Calculated properties

crystal & space group & method & vibrational free energy (50 K) [meV/atom] & vibrational free energy (100 K) [meV/atom] & vibrational free energy (200 K) [meV/atom] & vibrational free energy (298 K) [meV/atom] & vibrational free energy (600 K) [meV/atom] & vibrational free energy (1000 K) [meV/atom] \\
\hline
WCrLa3O6S3 & P6_3/m, hexagonal & r2SCAN meta-GGA & 55 & 52 & 41 & 20 & -80 & -270 \\